Computed values

alpha-Ga$_{2}$O$_{3}$ (R$\bar{3}$c, #167) by PET-OMAD-S (machine-learned potential) → κ$_{l}$,avg (300 K) 13.94 W/m-K, κ$_{L}$ perpendicular to c at 300 K 12.97 W/m-K, lattice contribution to the c-axis thermal conductivity at 300 K 15.90 W/m-K, average lattice thermal conductivity of the isotopically pure crystal at 300 K 14.06 W/m-K [experimental value: Ga2O3 (β, C2/m): thermal conductivity 0.2 W/(cm K), thermal conductivity 21 W/(m K)]
ScInAl$_{2}$N$_{4}$ (R$\bar{3}$m, #166), pressure: 2.5 GPa by r²SCAN (remark: doubtful: the k-mesh, or the interpolation on it, may be too coarse) → κ$_{l}$,avg (300 K) 12.62 W/m-K, lattice contribution to the c-axis thermal conductivity at 300 K 8.344 W/m-K, average lattice thermal conductivity of the isotopically pure crystal at 300 K 12.63 W/m-K
AlB3N4 (P-43m), -3% uniaxial strain along [111] by PET-OMAD-S (machine-learned potential) → κ$_{l}$,avg (300 K) 151.0 W/m-K, κ$_{L}$ perpendicular to c at 300 K 145.8 W/m-K, lattice contribution to the c-axis thermal conductivity at 300 K 161.6 W/m-K, average lattice thermal conductivity of the isotopically pure crystal at 300 K 159.5 W/m-K